DFT results

1. SrAuSb (P-6m2): r2SCAN meta-GGA enthalpy of formation -0.98 eV/atom
2. Mo2Pd5Pt5 (#12): r2SCAN meta-GGA enthalpy of formation -0.19 eV/atom
3. In3Al3As4Sb2 (Cm): DFT (PBEsol) enthalpy of formation -0.20 eV/atom
4. MgAlBF8 (Cm): r2SCAN+D3(BJ) enthalpy of formation -3.50 eV/atom
5. Co2FePd3Pt2 (#129), superlattice with a 2 + 2 repeat: DFT (PBEsol) enthalpy of formation -0.02 eV/atom
6. Al5LaNiRh (#44): r2SCAN meta-GGA enthalpy of formation -0.74 eV/atom
7. N6Nb3Ta2Ti (#156): r2SCAN meta-GGA enthalpy of formation -1.38 eV/atom
8. AgC2Y4 (#63): r2SCAN meta-GGA enthalpy of formation -0.33 eV/atom
9. Bi2ClISe2 (#156), superlattice with a 2 + 2 repeat: rVV10 (remark: doubtful: it includes the strain energy of another functional's geometry) enthalpy of formation -0.66 eV/atom
10. Cs3PSe4 (#62): r2SCAN+rVV10 enthalpy of formation -1.10 eV/atom
11. CaRuIrP2 (P3221): r2SCAN meta-GGA enthalpy of formation -0.98 eV/atom
12. TeAs2 (P-3m1): MACE-MPA-0+D3(BJ) (machine-learned potential) enthalpy of formation 0.01 eV/atom
13. Ag2SrTe2 (#164): DFT (PBEsol) enthalpy of formation -0.71 eV/atom
14. half-Heusler IrSbZr: PET-OMAD-S (machine-learned potential) enthalpy of formation -0.94 eV/atom
15. Mn3Rh4Zn (#47): r2SCAN meta-GGA enthalpy of formation -0.44 eV/atom
16. HfZrO2Se2 (Pmm2): rSCAN enthalpy of formation -2.48 eV/atom
17. Ca2Ga3MgZn4 (#115): r2SCAN meta-GGA enthalpy of formation -0.35 eV/atom
18. CeCl6Fe (#12): r2SCAN+U+rVV10 enthalpy of formation -1.79 eV/atom
19. SSb2Te2 (#166): vdW-DF3-opt2 enthalpy of formation -0.19 eV/atom
20. Y2C2Se (C2/c): r2SCAN meta-GGA enthalpy of formation -1.11 eV/atom
21. serrabrancaite (MnPO4·H2O): r2SCAN+U enthalpy of formation -1.96 eV/atom
22. BaH8Na2Ni (#164): r2SCAN meta-GGA enthalpy of formation -0.32 eV/atom
23. InGa4AlP6 (Pmm2): rSCAN (remark: doubtful: it includes the strain energy of another functional's geometry) enthalpy of formation -0.53 eV/atom
24. La3SbSi (#65): r2SCAN+rVV10 enthalpy of formation -0.98 eV/atom
25. CaFeMoO24P6Sb2 (#146): r2SCAN+U enthalpy of formation -2.33 eV/atom
26. AgIn2LiSe4 (#39): DFT (PBEsol) enthalpy of formation -0.57 eV/atom
27. Li4O5Pu (#87): r2SCAN meta-GGA enthalpy of formation -2.46 eV/atom
28. CuGa3Nd2 (#44): DFT (PBEsol) enthalpy of formation -0.57 eV/atom
29. Al3B2Ga2P7 (#160): r2SCAN+D3(BJ) (remark: doubtful: it includes the strain energy of another functional's geometry) enthalpy of formation -0.37 eV/atom
30. CEuN2 (#62): r2SCAN meta-GGA enthalpy of formation -0.93 eV/atom
31. Cl2NbSSe (#2): r2SCAN+rVV10 enthalpy of formation -1.22 eV/atom
32. Dy3NpRb3S8 (#166): r2SCAN+rVV10 enthalpy of formation -2.11 eV/atom